{"compound": "orthorhombic La6InGa5", "space_group": "Immm", "method": "r2SCAN", "energy width ΔE of the hyperbolic window [eV]": 0.00, "interband ε2 averaged over 800–2500 nm": 39}
{"compound": "tetragonal ZrS", "space_group": "P4/nmm", "method": "r2SCAN", "energy width ΔE of the hyperbolic window [eV]": 0.00, "interband ε2 averaged over 800–2500 nm": 17}
{"compound": "tetragonal Y2NiCu3Al4", "space_group": "P-4m2", "method": "r2SCAN", "energy width ΔE of the hyperbolic window [eV]": 0.00, "interband ε2 averaged over 800–2500 nm": 31}
{"compound": "hexagonal Sc6MoBi2", "space_group": "P-62m", "method": "r2SCAN", "energy width ΔE of the hyperbolic window [eV]": 0.00, "interband ε2 averaged over 800–2500 nm": 30}
{"compound": "orthorhombic CaPd4P2", "space_group": "Cmmm", "method": "r2SCAN", "energy width ΔE of the hyperbolic window [eV]": 0.00, "interband ε2 averaged over 800–2500 nm": 45}
{"compound": "rhombohedral Ti12Nb6Ir", "space_group": "R-3", "method": "r2SCAN", "energy width ΔE of the hyperbolic window [eV]": 0.00, "interband ε2 averaged over 800–2500 nm": 63}
{"compound": "Ca2Pt4Zn3", "space_group": "Cmce", "method": "r2SCAN", "energy width ΔE of the hyperbolic window [eV]": 0.00, "interband ε2 averaged over 800–2500 nm": 45}
{"compound": "orthorhombic Y5RhIn2", "space_group": "Pbam", "method": "r2SCAN", "energy width ΔE of the hyperbolic window [eV]": 0.00, "interband ε2 averaged over 800–2500 nm": 35}
{"compound": "orthorhombic La2ScHfPt2", "space_group": "Ibam", "method": "r2SCAN", "energy width ΔE of the hyperbolic window [eV]": 0.00, "interband ε2 averaged over 800–2500 nm": 18}
{"compound": "orthorhombic Ca3Al5", "space_group": "Cmcm", "method": "r2SCAN", "energy width ΔE of the hyperbolic window [eV]": 0.00, "interband ε2 averaged over 800–2500 nm": 32}
{"compound": "orthorhombic BaPt2Si2", "space_group": "Fddd", "method": "r2SCAN", "energy width ΔE of the hyperbolic window [eV]": 0.00, "interband ε2 averaged over 800–2500 nm": 34}
{"compound": "Rh3Al", "space_group": "P63/mmc", "method": "r2SCAN", "energy width ΔE of the hyperbolic window [eV]": 0.00, "interband ε2 averaged over 800–2500 nm": 67}